First-principles data

Calculations on Pb2CuPuS5 (Cmc21, No. 36) with r2SCAN yield a calculated band gap of 0.00 eV.

With r2SCAN, we obtain for NbWB2 (Pmc21) a states at Fermi level with spin-orbit coupling of 0.37 per eV per atom and a cohesive energy with spin-orbit coupling of 7.20 eV/atom.

With HSE12s, we obtain for the La3CoAl3Sn2 (10-10) surface (P-62m, No. 189) (thickness t = 19.2 Å) a density of states within about 0.2 eV of the Fermi level of 0.407 states/eV per atom.

Calculations on Li6ThZr2N6 (P-31m, No. 162) with r2SCAN yield a net moment of 0.00 μB/atom.

Calculations on CuFeCrTe4 (P4122, No. 91) with r2SCAN yield a field gradient Vzz (Cu) of -0.42 ×10²¹ V/m², a field gradient's asymmetry (Cu) of 0.95, a quadrupole coupling size (Cu) of 2.24 MHz, a highest NQR line (Cu) of 1.28 MHz, a field gradient Vzz (Fe) of -11.7 ×10²¹ V/m² and a field gradient's asymmetry (Fe) of 0.23.

Calculations on ZnSnS3 (R-3, No. 148) with r2SCAN (remark: without LO-TO splitting) yield a top optical phonon of 359 cm-1.

Calculations on the TbNiGe (101) surface (Pnma, No. 62) with RPBE (remark: on (101), next to Ni and Tb) yield an energy of CH4's fragments side by side in RPBE of -0.24 eV.

With r2SCAN, we obtain for BaCaIn2Sn2 (P-3m1, No. 164) a calculated band gap with spin-orbit coupling of 0.00 eV.